crystal, symmetry, case, functional, remark, result
CsBi4Te6, C2/m, -, HSE, -, shortest Bi nearest-neighbour distance 2.965 Å; maximum first-shell bond length around bismuth 3.565 Å
PbFCl-type EuIF, -, -, r2SCAN+rVV10, -, 2p-projected electron count per F site in the occupied bands 5.5; mean energy of the filled fluorine 2p states measured from the valence band edge -7.57 eV
Mg2CoNb2O8, C2/c, -, r2SCAN+U, -, calculated band gap 3.14 eV
HfSb, #63, -, r²SCAN, -, intermediate-to-maximum principal plasma frequency ratio 0.97; flat-surface solar absorptance 50 %; visible light transmittance of a film 10 nm thick 24 %; −Re(ε)/Im(ε) at a wavelength of 633 nm 0.00; optical reflectivity at a wavelength of 633 nm 49 %; polarization-dependent reflectance difference (633 nm) 6 points
Na2Fe2OTe2, I4/mmm, on the lattice of Na2Fe2OSe2, PBEsol+DMFT, -, calculated band gap 0.00 eV
ZrNi2Al3, P6/mmm, -, r²SCAN, -, CIELAB lightness 76; CIE 1976 a* coordinate 1; CIE 1976 b* coordinate 4; colour coordinate C* (CIELAB) 4
CrIr₂Pt, #123, -, r²SCAN, -, calculated band gap 0.00 eV
MgTiNi4, F-43m, "Co substituting for Ni, 1 in 16", r²SCAN, -, substitution energy 0.50 eV
La₂MgNiO₆, #148, "point defect Al_Mg, in the growth limit that most favours this defect", r2SCAN with HSE06 band edges, further charges may be stable, defect formation enthalpy with the Fermi energy at midgap 0.20 eV
CsCuAlF₆, #74, -, r²SCAN, -, density of states effective mass for electrons 16 mₑ; conduction-band effective DOS at 300 K 1.6e+21 per cm³; ΔE to next CB (same spin) 3.72 eV; density-of-states mass md* for holes 29 mₑ; effective DOS Nv (T = 300 K) 3.9e+21 per cm³; energy offset ΔE to the next same-spin valence band 0.71 eV
silver metagermanate (Ag₂GeO₃), #19, -, r2SCAN with spin–orbit coupling, "The undoped crystal's own electrons and holes change the coefficient by 10 μV/K or more up to 10¹⁹ per cm³ at 600 K and up to 10²⁰ at 900 K, and the second set's often at heavier doping and lower temperature too. Those values, of which some even have their sign reversed, hang on the gap, and on giving electrons and holes the same relaxation time. r2SCAN usually makes a gap too narrow. HSE06 gives these bands a gap of 1.29 eV", intrinsic Scc(600 K) -371 μV K⁻¹; intrinsic Scc(900 K) -279 μV K⁻¹
La₃Rh₂Ge₄, #12, -, r²SCAN, -, distance between the nearest rhodium and germanium atoms 2.43 Å; distance between the nearest lanthanum and germanium atoms 3.15 Å; distance between the nearest lanthanum and rhodium atoms 3.19 Å